Computed values

[r²SCAN+rVV10] Cl8 Mn1 Np2 in #12, 237Np Mössbauer spectrum: isomer shift at Np nuclei (NpAl2 standard) = 31 mm/s
[r²SCAN+rVV10] Cu3 F12 Np1 Rb2 in #5, 237Np Mössbauer spectrum: isomer shift at Np nuclei (NpAl2 standard) = -3 mm/s
[r2SCAN meta-GGA] Ce1 Np1 O6 Tl2 in #225, 237Np Mössbauer spectrum: isomer shift at Np nuclei (NpAl2 standard) = -61 mm/s, neptunium nuclear quadrupole coupling e²Qq = 0.00 mm/s
[r2SCAN meta-GGA] Np1 O6 Rb2 Zr1 in #225, 237Np Mössbauer spectrum: isomer shift at Np nuclei (NpAl2 standard) = -60 mm/s, neptunium nuclear quadrupole coupling e²Qq = 0.00 mm/s